* 2H-SiC [P6_3mc, hexagonal], from an initial WZ structure: GFN1-xTB (tight binding) energy relative to the P63mc (form 1) phase 26.67 meV/atom